Simulation summary

At the Boltzmann equation in r²SCAN level, Li2SiO3 [Cmc21] (temperature: 300) shows a directionally averaged lattice contribution to the thermal conductivity at 300 K (DFT, r2SCAN) of 13.3 W/m·K, a lowest directional κ_L at 300 K (r2SCAN, phonon BTE) of 11.24 W/m·K, a κ_L anisotropy (max/min) at 300 K from the r²SCAN phonon BTE of 1.41, a ⟨Γ/ω⟩ (phonon BTE, r2SCAN, 300 K) of 1.40 % and a fractional contribution of intermode tunnelling to κ_ph at T = 300 K from the phonon Boltzmann equation in r2SCAN of 4.00 %.
At the DFT-HSE06 level, monoclinic sodium yttrium chloride [No. 14] shows a theoretical minimum direct energy gap of 6.66 eV and a theoretical SOC-corrected band gap of 6.64 eV.